Computed values

r2SCAN+rVV10 run on SrAg2ThBr8 (P-1) finished: electron occupation of the 4d subshell per silver atom = 9.9, Ag 4d-band center vs. VBM (occupied states) = -2.16 eV, electron occupation of the 6d subshell per thorium atom = 2.1, electron occupation of the 5f subshell per thorium atom = 0.6, Th 5f-band center vs. VBM (occupied states) = -1.87 eV, electron occupation of the 4p subshell per bromine atom = 5.4